First-principles data

DFT (r2SCAN) run on Pt4 Si4 Sr1 (I422, no. 97) finished: volume = 18 Å³ per atom
HSE12 run on Ag1 Au2 Pd4 (P1, no. 1) finished: density of states within about 0.4 eV of the Fermi level = 0.509 states/eV per atom
DFT (r2SCAN) run on Pt9 Sr2 Y1 (R-3m, no. 166) finished: states at Fermi level with spin-orbit coupling = 0.58 per eV per atom
DFT (r2SCAN) run on Cu5 La2 Zn1 (Cmcm, no. 63) finished: absorption of a small sphere in water (400 to 700 nm) = 22 μm²/μm³, absorption of a small sphere in water (700 to 1350 nm) = 4.1 μm²/μm³
r2SCAN with HSE06 band edges run on Cd1 Cu2 S2 Si1 Te2 (Fmm2, no. 42), substitutional In impurity at the Cd site (InCd) finished: transition level above valence band (+1/0) = 0.75 eV, transition level below conduction band (+1/0) = 0.42 eV, transition level above valence band (0/-1) = 0.87 eV, transition level below conduction band (0/-1) = 0.30 eV
r2SCAN+U run on Ba2 O4 V1 (P2_1/c, no. 14) finished: mean spins with what they induce (V) = 1 μB
DFT (r2SCAN) run on Mn5 Ta4 Zr1 (R-3m, no. 166), (10-17) face, treated as non-magnetic finished: work function = 4.3 eV
M11-L run on H5 Ni1 Sr2 (I4mm, no. 107), neutral Sr vacancy (VSr), 32 atoms per supercell (remark: doubtful: a missing or small moment may come from starting with too little spin, or none) finished: density of states within about 0.4 eV of the Fermi level = 0.246 states/eV per atom